First-principles data

crystal & symmetry & case & theory & result \\
\hline
F-43m NiMnSb(111) on Fm-3m BaF2(111) & - & - & r2SCAN+rVV10 & smallest cross-interface atomic separation 2.11 Å; interfacial dipole shift 1.37 eV \\
NaY(SeO$_{3}$)$_{2}$ & Pna2$_{1}$ & - & r2SCAN+rVV10 & theoretical VBM–CBM gap 4.66 eV \\
Au$_{5}$Ga$_{2}$Al$_{2}$ intermetallic & P$\bar{1}$ & - & r2SCAN meta-GGA & occupation n_5d per Au atom 9.6; Au 5d-band center vs. E$_{F}$ (occupied states) -5.23 eV; occupation n_4s per Ga atom 1.3; Ga 4s-band center vs. E$_{F}$ (occupied states) -6.54 eV; occupation n_4p per Ga atom 2.3; Ga 4p-band center vs. E$_{F}$ (occupied states) -4.14 eV \\
Ba2Au3Ga & Pmm2 & - & r2SCAN meta-GGA & ρλ product along the least favorable axis 23.1 ×10⁻¹⁶ Ω m² \\
triclinic MoO$_{3}$·H$_{2}$O & - & - & r2SCAN + SOC & VB spin splitting 0.00 meV; valence-band spin-splitting coefficient α 0.00 eV Å; spin splitting of the conduction band 0.00 meV; conduction-band spin-splitting coefficient α 0.00 eV Å \\
AgGaSn$_{2}$ intermetallic & P4/mmm & - & PET-OMat-S (machine-learned potential) & bulk elastic modulus 52 GPa \\
Ca$_{7}$Si$_{3}$N$_{2}$ & P2/m & - & r2SCAN meta-GGA & elastic constant C$_{11}$ 96.9 GPa; elastic constant C$_{12}$ 28.8 GPa; elastic constant C$_{13}$ 29.5 GPa; elastic constant C$_{22}$ 125 GPa; elastic constant C$_{23}$ 27.9 GPa; elastic constant C$_{33}$ 85.8 GPa \\
Al7P2As3Bi2 & R3m & - & r2SCAN meta-GGA & lowest optical-branch frequency at the BZ center (negative for an imaginary mode) 28.65 cm^-1 \\
ScTaB$_{4}$ (scandium tantalum boride) & P6/mmm & - & r2SCAN meta-GGA & bulk elastic modulus 252 GPa \\
Ba3SrC6 & P-1 & (010) surface & r2SCAN+rVV10 & surface energy 0.63 J/m2 \\
HfPd2Te6 & P-3m1 & I substituting for Te (site 2 of 3), 1 in 24 & rVV10 & density of states within about 0.4 eV of the Fermi energy 0.523 states/eV per atom \\
Ba2HgTe2F2 & P-4m2 & - & r2SCAN+rVV10 & mean Ba Bader volume 25.4 Å3; mean Hg Bader volume 28.1 Å3; mean Te Bader volume 42.9 Å3; mean F Bader volume 14.9 Å3 \\
Sc$_{2}$NiPt$_{9}$ intermetallic & P4/mmm & - & r2SCAN meta-GGA & average volume per atom 15.3 Å^3/atom \\
TmPdGe (thulium palladium germanide) & Imm2 & - & r2SCAN meta-GGA & plasma energy ħω_p 3.10 eV; RMS Fermi velocity 4.40 ×10⁵ m/s; ρ$_{0}$ × λ 26.3 ×10⁻¹⁶ Ω m²; minimum plasma frequency 2.16 eV; ω$_{p}$,max 4.02 eV; best-axis ρλ 14.7 ×10⁻¹⁶ Ω m² \\
K$_{2}$U$_{3}$SnS$_{8}$ (potassium uranium tin sulfide) & R3m & - & r2SCAN+rVV10 & μ_0M_s 0.16 T \\
Ba$_{2}$AgSbO$_{6}$ & I4/m & - & HSE06 + SOC & intrinsic carrier concentration n$_{i}$ at T = 900 K 1.4e+16 cm⁻³ \\
HfSiO4 & I41/amd & F on O's site next to P on Si's site & HSE06 hybrid DFT & pairing energy for (F$_{\mathrm{O}}$-P$_{\mathrm{Si}}$)$^{2+}$ from F$_{\mathrm{O}}^{+}$ + P$_{\mathrm{Si}}^{+}$ (isolated defects minus complex) -1.22 eV \\
CsAuNpS$_{3}$ (cesium gold neptunium sulfide) & Cmcm & - & r2SCAN+rVV10 & N$_{v}$ at 300 K 5.2e+19 cm⁻³; splitting between the top valence band and the next same-spin band 0.04 eV; E$_{VBM}$ − E$_{VBM}$(opposite spin) 0.27 eV \\
Sc$_{2}$Ti$_{3}$N$_{4}$ (scandium titanium nitride) & P$\bar{3}$m1 & - & r2SCAN+rVV10 & average volume per atom 11.1 Å^3/atom \\
TiTc(100) (Pm$\bar{3}$m) on top of PtS(101) (P4$_{2}$/mmc) & - & - & r2SCAN+rVV10 & smallest cross-interface atomic separation 2.23 Å; interfacial dipole shift -1.19 eV \\
AlCrF$_{6}$ (aluminum chromium fluoride) & R$\bar{3}$ & (01$\bar{1}$2)-oriented surface, terminated by F over 2 F & r2SCAN+U & surface energy 0.87 J/m2 \\
Co$_{6}$SiSb & P4/mmm & -0.75% uniaxial strain along [001] & r2SCAN meta-GGA & density of states within about 0.2 eV of the Fermi energy 0.932 states/eV per atom; spin polarization near the Fermi level -70.21 %; maximum site-projected spin moment 1.839 μB \\
Sr$_{2}$MnAsO$_{6}$ & I4/m & - & r2SCAN+U & shear modulus G 89.1 GPa; modulus of elasticity 225 GPa; Poisson's ratio 0.26; density 5.80 g/cm³; incompressibility K 153 GPa; A^U 0.49 \\
triclinic Li6CuB4O10 & #2 & calculated at 300 K & r2SCAN meta-GGA & median group velocity v$_{g}$ of the heat carriers in the direction of maximum thermal conductivity 2.8 km/s; τ$_{median}$ of heat carriers along the axis of largest κ 5.7 ps \\